Crystal  Symmetry  Case  Functional  Result
SiPN3  P21, #4  calculated at 300 K  DFT (r2SCAN)  a-axis phonon thermal conductivity κph 110 W m-1 K-1; lattice thermal conductivity along the b axis 120 W m-1 K-1; κph ∥ c 110 W m-1 K-1
Mg5ZnO6 (magnesium zinc oxide)  C2/m, #12  calculated at 600 K  DFT (r2SCAN)  a-axis phonon thermal conductivity κph 9.0 W m-1 K-1; lattice thermal conductivity along the b axis 8.6 W m-1 K-1; κph ∥ c 8.9 W m-1 K-1
ZnSnSbP  Cc, #9  calculated at 600 K  r2SCAN+rVV10  lattice component of thermal conductivity (κl) 5.9 W m-1 K-1; lattice thermal conductivity κ_pure of isotopically pure material 6.1 W m-1 K-1; lattice thermal conductivity at a grain size of 100 nm 3.2 W m-1 K-1; lattice thermal diffusivity 3.9 mm²/s; isochoric heat capacity per unit volume 1.54 MJ/(m³ K); anharmonic linewidth/frequency (heat-capacity-weighted, %) 1.4
MgZnSe2  Cm  at 300 K  r2SCAN+rVV10  a-axis phonon thermal conductivity κph 12 W m-1 K-1; lattice thermal conductivity along the b axis 13 W m-1 K-1; κph ∥ c 12 W m-1 K-1